Q: What does Boltzmann equation in PET-MAD, on a structure that the potential relaxed and DFT didn't give for K2O3Zn2 (P21/c) (temperature: 300)?
A: The average κL at room temperature (MLIP, BTE) is 3.49 W/m·K, the highest principal lattice thermal conductivity at room temperature from the Peierls–Boltzmann equation with a machine-learned force field is 4.28 W/m·K, the lattice contribution to the thermal conductivity at room temperature, minimized over direction (Boltzmann equation, ML interatomic potential) is 2.93 W/m·K, the lattice thermal conductivity anisotropy ratio κ_max/κ_min at room temperature (BTE, machine-learned potential) is 1.46, the directionally averaged lattice thermal conductivity κL of the isotopically pure crystal at room temperature from the phonon BTE with an ML potential is 3.51 W/m·K and the mean frequency-normalised phonon linewidth at room temperature from MLIP-based Boltzmann transport is 3.0 %.

Task: estimate the DFT (r2SCAN) result for B5Os3Sr2 (C2).
Answer: solar absorptance αs (flat surface) 59 %, plasmonic FOM (−Re ε/Im ε) at 532 nm 0.00, reflectance at 532 nm 39 %, visible light transmittance of a film 10 nm thick 36 % and polarization contrast in reflectance at 532 nm 6 points

Task: estimate the DFT-PBEsol result for B1 NZr ((001) biaxial strain, ε = -2.25%) (remark: without LO-TO splitting).
Answer: highest optical phonon frequency at Γ 566 cm⁻¹

Task: estimate the DFT (r2SCAN) result for Ca3GdSb3 (P213).
Answer: D_calc 5.08 g/cm3, E_compound − E_competing phases -17 meV/atom and E_coh 3.83 eV per atom

Task: estimate the optB88-vdW result for Al2C3Zr5 (R-3m) (+3% uniaxial deformation along [11-20]).
Answer: density of states within about 0.2 eV of the Fermi energy 0.305 states/eV per atom

Q: What does r²SCAN+rVV10 give for BBeZr (Imma)?
A: The magnetization M is 0.0 μ_B/atom.

Task: estimate the r²SCAN+rVV10 result for NaCaBi (F-43m).
Answer: D_calc 4.37 g/cm3, E_compound − E_competing phases 27 meV/atom and E_coh 2.78 eV per atom

Q: What does HSE06@PBE give for a 2D form of Sb2SeTe2 (parallel bilayer, Te-on-Sb stacking)?
A: The calculated Eg (direct) is 0.732 eV.

Task: estimate the the Bethe-Salpeter equation (on r²SCAN's bands) result for NaO3RbTi (Cmcm).
Answer: BSE-calculated electron–hole binding energy of the lowest-lying spin-singlet exciton 1.800 eV, energy separation from S1 to the first bright excitonic state 0.000 meV, splitting between the lowest singlet and the first non-dark singlet 0.000 meV, total oscillator strength of the first bright excitonic transition 0.18 per nm³, oscillator strength of the first bright exciton along its strongest polarization direction 0.5 per nm³ and singlet–triplet energy gap ΔEST 46.6 meV

Q: What does time-dependent LDA give for RaTeCl6 (R-3m)?
A: The energy of the dominant peak in the electron energy-loss spectrum from time-dependent DFT is 21.9 eV.

Task: estimate the DFT (r2SCAN) result for MgNa6S3Se (Pmn21).
Answer: formation energy -1.3 eV per atom

Task: estimate the a learned potential, which relaxed it where DFT didn't result for H6IrMgNi (F-43m).
Answer: relaxed volume (MLIP only) 7.59 Å^3/atom, formation energy (MLIP relaxation, no DFT) -0.090 eV per atom and MLIP hull distance at the MLIP-optimized geometry 137 meV/atom

Q: What does DFT (r2SCAN) give for full-Heusler Pd2SbY?
A: The D_calc is 9.04 g/cm3 and the electronic density of states at the Fermi level N(EF) is 0.29 per eV per atom.

Q: What does r²SCAN+U give for LiMn3O2F3 (C2)?
A: The maximum local magnetic moment is 4.12 Bohr magnetons, the Js is 0.00 T and the E(lowest non-FM order) − E(FM) is -111.1 meV per magnetic atom.

Task: estimate the PBE+D3(BJ) result for a 2D form of monoclinic InSe (C2/m) (1 ML).
Answer: cleavage energy Ecl 0.5 J/m^2

Q: What does DFT (r2SCAN) give for AgAuInPd (P3m1) (remark: without LO-TO splitting)?
A: The highest optical phonon frequency at Γ is 185 cm⁻¹.